crystal & space group & method & ratio of largest to smallest principal lattice thermal conductivity at 300 K from the phonon Boltzmann equation at the HSE06 level & lowest directional lattice thermal conductivity at 300 K from the Boltzmann transport equation with HSE06 [W/mK] & average frequency-normalised phonon broadening at 300 K at the HSE06 level [%] & mean phonon thermal conductivity at 300 K from Boltzmann transport with the HSE06 hybrid functional [W/mK] \\
\hline
rhombohedral Mg2InSbO6 & R3, #146 & Boltzmann equation in the hybrid HSE06 & 1.09 & 10.31 & 1.2 & 10.64 \\